Crystal & Space group & Functional & Average volume per atom [Å^3/atom] \\
\hline
Fr2Rh3S4 & #69 & r2SCAN+rVV10 & 26.1 \\